NiRuSc$_{2}$Te$_{2}$ [#122] / r2SCAN+rVV10 / total spin moment 0.00 μB/formula unit
PaRb$_{2}$Se$_{6}$Ta [#14] / r2SCAN+rVV10 / net moment 0.00 μB/formula unit
MnSb$_{2}$Se$_{4}$ [#12] / r2SCAN+rVV10 / magnetic moment 0.00 μB per formula unit
CrPPd [#62] / DFT (r2SCAN) / magnetic moment 3.05 μB per formula unit
LiCuVO4 [Imma] / DFT (r2SCAN) / total magnetic moment per formula unit 0.00 μB
spinel MnO$_{4}$Ti$_{2}$ / PBE+U (remark: another spin order may be lower) / total spin moment per formula unit 3.31 μB
FeMgO$_{2}$ [#88] / r2SCAN+U / net moment per formula unit 4.0 μB
V5B6 [Cmmm] / DFT (r2SCAN) / magnetic moment per formula unit 0.00 μB